Calculated properties

| compound | symmetry | theory | remark | result |
|---|---|---|---|---|
| BaSrO₂ | R3̄m | HSE06 | - | cell volume (hexagonal axes) 448.8 Å³; number of formula units Z 6 |
| Nb₆AlGa | Pm3̄ | PBEsol | - | unit cell volume 135.1 Å³; number of formula units Z 1; volume per atom 16.88 Å³ |
| Ni2Ge | Pnma | r²SCAN | - | unit-cell volume 138.7 Å³; number of formula units Z 4 |
| Pd₃S | Cmcm | MACE-MPA-0 (machine-learned potential) | - | volume of the unit cell 255.8 Å³; number of formula units Z 4 |
| BiInSe₃ | R3m | r2SCAN+rVV10 | - | unit cell volume (hexagonal axes, 15 atoms) 441.6 Å³ |
| HfTiMoC₃ | P3̄m1 | r²SCAN | - | unit cell volume (Z = 2) 130.3 Å³ |
| zinc-blende AlAs | F-43m | PBE+D3 | - | cell volume V 185.4 Å³; number of atoms in the cell 8 |
| GaInN₂ | P3m1 | SevenNet-0+D3(BJ) (machine-learned potential) | - | volume of the conventional unit cell 54.32 Å³; number of formula units Z 1 |
| CsCl-type ZrCo | - | vdW-DF-cx | - | unit-cell volume 31.00 Å³; number of formula units Z 1 |
| Hf₂Ti₃Os | P3₁12 | r²SCAN | - | unit cell volume (Z = 3) 321.1 Å³ |
| ordered CsBr₀.₃Cl₀.₇ | Cmmm | PBE | - | unit cell volume (40 atoms) 3226 Å³ |
| KGaTe₂ | I4/mcm | PBEsol | - | unit cell volume 494.9 Å³; number of atoms in the cell 16 |
| Mg2Cd3S5 | R3m | r²SCAN | - | conventional cell volume (hexagonal axes) 727.2 Å³; number of formula units Z 3; volume per atom 24.24 Å³ |
| Mg₂TiSiN₄ | Pmn2₁ | PET-MAD-S 1.6 (machine-learned potential) | - | cell volume (16 atoms) 184.0 Å³; volume per atom 11.50 Å³ |
| ordered GeS₀.₅Te₀.₅ | P2₁/m | optB86b-vdW | - | cell volume V 194.5 Å³; number of atoms in the cell 8 |
| Pb4SSe2Te | P4/mmm | SevenNet-l3i5 (machine-learned potential) | - | cell volume V 246.3 Å³; number of formula units Z 1 |
| TlCaFeCl₅ | C2/c | r2SCAN+U+rVV10 | - | conventional cell volume (Z = 4) 917.1 Å³ |
| SrSnN₂ | R3̄m | r2SCAN+rVV10 | - | cell volume V (hexagonal axes) 171.7 Å³; number of formula units Z 3 |
| BiSbTe₃ | R3m | PBE+D3(BJ) | - | cell volume V (hexagonal axes) 484.8 Å³; number of atoms in the cell 15 |
| Co₃(PO₄)₄ | P2₁/c | r2SCAN+U | - | cell volume V (Z = 2) 576.4 Å³ |
| Y₂In₂SeS₅ | Cm | rev-vdW-DF2 | - | volume of the unit cell 517.2 Å³; number of atoms in the cell 20 |
| Ni₇Ag₄ | C2/m | EAM (force field) | - | cell volume 300.6 Å³; number of formula units Z 2 |
| YZrNS₂ | Fddd | r²SCAN | - | unit cell volume (Z = 16) 1651 Å³ |
| Ca₁₂Al₁₄O₃₃ | P1 | r²SCAN | - | unit cell volume (59 atoms) 859.6 Å³; volume per atom 14.57 Å³ |
| Fe₂CoNi | Pmm2 | EAM (force field) | doubtful: it relaxed to a cell whose proportions differ from the given one's by over 8% | cell volume V (4 atoms) 45.81 Å³ |
| LiVSe₃ | Cm | PBEsol | doubtful: it relaxed to a cell whose proportions differ from the given one's by over 8% | volume of the unit cell (Z = 2) 239.5 Å³; volume per atom 23.95 Å³ |
| TiPt2Cu2 | C2/m | r²SCAN | - | cell volume 138.2 Å³; number of formula units Z 2; volume per atom 13.82 Å³ |
| HfNb₂Se₆ | P3̄1m | LDA | - | unit cell volume 189.8 Å³; number of atoms in the cell 9; volume per atom 21.09 Å³ |
| BaPbO₂ | Fdd2 | rev-vdW-DF2 | - | conventional cell volume (32 atoms) 636.8 Å³ |
| Hg₈S₇Se | P3m1 | vdW-DF2 | - | unit cell volume 453.3 Å³; number of formula units Z 1 |
| Ca₂ZnAl₆ | C2/m | HSE06 | - | cell volume (18 atoms) 365.3 Å³ |
| NiRh2 | I4/mmm | PBEsol | - | conventional cell volume 75.21 Å³; number of formula units Z 2; volume per atom 12.54 Å³ |